Simulation summary

crystal; space group; method; remark; result
Bi3SbTe6; R-3m; r²SCAN+rVV10; -; "elastic tensor component C11 71.5 GPa; elastic tensor component C12 18.9 GPa; elastic tensor component C13 18.5 GPa; elastic tensor component C33 32.6 GPa; elastic tensor component C44 20.0 GPa; elastic tensor component C14 10.4 GPa"
Cr₂Rh₃Ir₄ intermetallic; C2/m; DFT (r2SCAN); -; "elastic tensor component C11 499 GPa; elastic tensor component C12 190 GPa; elastic tensor component C13 139 GPa; elastic tensor component C22 457 GPa; elastic tensor component C23 198 GPa; elastic tensor component C33 511 GPa"
Fe₅IrAl₆ intermetallic; Cmmm; DFT (r2SCAN); -; "elastic tensor component C11 290 GPa; elastic tensor component C12 81.8 GPa; elastic tensor component C13 110 GPa; elastic tensor component C22 292 GPa; elastic tensor component C23 112 GPa; elastic tensor component C33 198 GPa"
TaVO4; Cmmm; r²SCAN+U; -; "elastic tensor component C11 545 GPa; elastic tensor component C12 28.2 GPa; elastic tensor component C13 158 GPa; elastic tensor component C22 361 GPa; elastic tensor component C23 179 GPa; elastic tensor component C33 467 GPa"
Pd3Pt4Zn; C2/m; DFT (r2SCAN); -; "elastic tensor component C44 88.4 GPa; elastic tensor component C55 37.7 GPa; elastic tensor component C66 43.0 GPa; elastic tensor component C15 16.0 GPa; elastic tensor component C25 -7.3 GPa; elastic tensor component C35 -24.4 GPa"
Mg₂AuZn₃ intermetallic; R3̄m; DFT (r2SCAN); -; "elastic tensor component C11 155 GPa; elastic tensor component C12 47.8 GPa; elastic tensor component C13 55.2 GPa; elastic tensor component C33 182 GPa; elastic tensor component C44 51.3 GPa; elastic tensor component C14 15.0 GPa"
Y4PtAg3; P4/mmm; DFT (r2SCAN); -; "elastic tensor component C11 121 GPa; elastic tensor component C12 63.1 GPa; elastic tensor component C13 64.0 GPa; elastic tensor component C33 112 GPa; elastic tensor component C44 33.5 GPa; elastic tensor component C66 33.5 GPa"
yttrium scandium oxide YSc₃O₆; Ia3̄; DFT (r2SCAN); -; "elastic tensor component C11 270 GPa; elastic tensor component C12 128 GPa; elastic tensor component C44 85.7 GPa"
Cu₃(SeO₃)₂F₂; C2/m; r²SCAN+rVV10; elastically unstable; "elastic tensor component C11 138 GPa; elastic tensor component C12 42.8 GPa; elastic tensor component C13 41.9 GPa; elastic tensor component C22 198 GPa; elastic tensor component C23 30.4 GPa; elastic tensor component C33 59.2 GPa"
TiCrAg intermetallic; P4/nmm; DFT (r2SCAN); -; "elastic tensor component C11 230 GPa; elastic tensor component C12 37.0 GPa; elastic tensor component C13 77.6 GPa; elastic tensor component C33 147 GPa; elastic tensor component C44 67.4 GPa; elastic tensor component C66 44.0 GPa"
OsO₃F₂ (osmium trioxide difluoride); P2₁/c; r²SCAN+rVV10; -; "elastic tensor component C44 21.8 GPa; elastic tensor component C55 21.1 GPa; elastic tensor component C66 18.5 GPa; elastic tensor component C15 3.6 GPa; elastic tensor component C25 -0.9 GPa; elastic tensor component C35 2.6 GPa"
Sr₄O(SeO₃)Se₂; Pm; DFT (r2SCAN); -; elastic tensor component C46 1.0 GPa
Ni₂PtZn₄ intermetallic; I4/mmm; DFT (r2SCAN); -; "elastic tensor component C11 213 GPa; elastic tensor component C12 102 GPa; elastic tensor component C13 136 GPa; elastic tensor component C33 166 GPa; elastic tensor component C44 102 GPa; elastic tensor component C66 66.3 GPa"
NaCdPO₄ (sodium cadmium phosphate); Pnma; DFT (r2SCAN); -; "elastic tensor component C11 118 GPa; elastic tensor component C12 71.5 GPa; elastic tensor component C13 63.0 GPa; elastic tensor component C22 145 GPa; elastic tensor component C23 58.6 GPa; elastic tensor component C33 141 GPa"
nickel iridium boride Ni₃IrB₂; C2/m; DFT (r2SCAN); -; "elastic tensor component C44 82.9 GPa; elastic tensor component C55 70.7 GPa; elastic tensor component C66 142 GPa; elastic tensor component C15 -36.5 GPa; elastic tensor component C25 -27.8 GPa; elastic tensor component C35 46.1 GPa"
Mn3RhS6; R-3; DFT (r2SCAN); -; "elastic tensor component C11 114 GPa; elastic tensor component C12 40.4 GPa; elastic tensor component C13 43.1 GPa; elastic tensor component C33 110 GPa; elastic tensor component C44 30.1 GPa; elastic tensor component C14 0.2 GPa"
CaY₂ScBi₄ intermetallic; P2/m; r²SCAN+rVV10; -; elastic tensor component C46 18.8 GPa
C₁₀H₁₆CdN₂O₄S₄; P1̄; r²SCAN+rVV10; -; "elastic tensor component C24 -2.8 GPa; elastic tensor component C25 0.9 GPa; elastic tensor component C26 -1.8 GPa; elastic tensor component C34 -3.6 GPa; elastic tensor component C35 -2.3 GPa; elastic tensor component C36 1.7 GPa"
AgFeOSe; P4/nmm; DFT (r2SCAN); elastically unstable; "elastic tensor component C11 157 GPa; elastic tensor component C12 108 GPa; elastic tensor component C13 48.5 GPa; elastic tensor component C33 89.7 GPa; elastic tensor component C44 -3.4 GPa; elastic tensor component C66 63.5 GPa"
ilmenite-type TlSbO₃; -; r²SCAN+rVV10; -; "elastic tensor component C11 155 GPa; elastic tensor component C12 71.5 GPa; elastic tensor component C13 17.9 GPa; elastic tensor component C33 26.4 GPa; elastic tensor component C44 18.0 GPa; elastic tensor component C14 3.9 GPa"
Sc5InGa4; P4/mmm; DFT (r2SCAN); -; "elastic tensor component C11 99.4 GPa; elastic tensor component C12 70.8 GPa; elastic tensor component C13 72.3 GPa; elastic tensor component C33 90.4 GPa; elastic tensor component C44 67.8 GPa; elastic tensor component C66 68.4 GPa"
C14H20O6; P-1; r²SCAN+rVV10; -; "elastic tensor component C24 0.6 GPa; elastic tensor component C25 1.1 GPa; elastic tensor component C26 7.2 GPa; elastic tensor component C34 0.1 GPa; elastic tensor component C35 -0.4 GPa; elastic tensor component C36 -3.8 GPa"
Co2TeO6; P42/mnm; r²SCAN+U; -; "elastic tensor component C11 301 GPa; elastic tensor component C12 239 GPa; elastic tensor component C13 146 GPa; elastic tensor component C33 553 GPa; elastic tensor component C44 156 GPa; elastic tensor component C66 251 GPa"
Ba(AsF₆)₂ (barium hexafluoroarsenate); P1; r²SCAN+rVV10; -; "elastic tensor component C45 -2.8 GPa; elastic tensor component C46 1.0 GPa; elastic tensor component C56 -0.5 GPa"
La2CoPt3Si4; P-4m2; DFT (r2SCAN); -; "elastic tensor component C11 242 GPa; elastic tensor component C12 75.0 GPa; elastic tensor component C13 109 GPa; elastic tensor component C33 218 GPa; elastic tensor component C44 84.3 GPa; elastic tensor component C66 48.3 GPa"
potassium gold sulfide K₄Au₆S₅; P6̄2c; r²SCAN+rVV10 and r²SCAN; -; "elastic tensor component C11 37.2 GPa; elastic tensor component C12 21.4 GPa; elastic tensor component C13 22.0 GPa; elastic tensor component C33 37.6 GPa; elastic tensor component C44 12.2 GPa"
Ti₅Rh₆In intermetallic; P2/m; DFT (r2SCAN); -; "elastic tensor component C11 308 GPa; elastic tensor component C12 135 GPa; elastic tensor component C13 160 GPa; elastic tensor component C22 311 GPa; elastic tensor component C23 128 GPa; elastic tensor component C33 307 GPa"
cobalt gold selenide CoAuSe₄; P2/m; DFT (r2SCAN); -; "elastic tensor component C11 83.7 GPa; elastic tensor component C12 31.2 GPa; elastic tensor component C13 14.7 GPa; elastic tensor component C22 159 GPa; elastic tensor component C23 38.2 GPa; elastic tensor component C33 95.7 GPa"
Ca₅MgAg₄ intermetallic; P4/mmm; DFT (r2SCAN); -; "elastic tensor component C11 56.2 GPa; elastic tensor component C12 26.3 GPa; elastic tensor component C13 28.0 GPa; elastic tensor component C33 46.4 GPa; elastic tensor component C44 15.4 GPa; elastic tensor component C66 16.2 GPa"
Ca3AuSn3Ge2; P-62m; DFT (r2SCAN); -; "elastic tensor component C11 72.1 GPa; elastic tensor component C12 67.4 GPa; elastic tensor component C13 29.5 GPa; elastic tensor component C33 111 GPa; elastic tensor component C44 16.8 GPa"
strontium calcium cobalt fluoride SrCa₂CoF₈; P2/m; r²SCAN+U; -; elastic tensor component C46 1.9 GPa
manganese chromium tungsten oxide Mn₃Cr₃W₂O₁₆; P1; r²SCAN+U; -; "elastic tensor component C44 65.4 GPa; elastic tensor component C55 58.2 GPa; elastic tensor component C66 74.1 GPa; elastic tensor component C14 -0.1 GPa; elastic tensor component C15 0.2 GPa; elastic tensor component C16 -0.5 GPa"